Calculated properties

## LaSi2 deposited on ZnTe(110)
r2SCAN with HSE06 band edges results
remark: this method failed a lab check: a barrier's change between two contacts on one III–V crystal; this method failed a lab check: a barrier's change between two nitrides or other such compounds on Si or Ge
n-SBH: 1.15 eV
p-SBH: 0.81 eV

## Au2Pb deposited on Si(001)
r2SCAN with HSE06 band edges results
remark: this method failed its lab check
n-SBH: 0.62 eV
p-SBH: 0.50 eV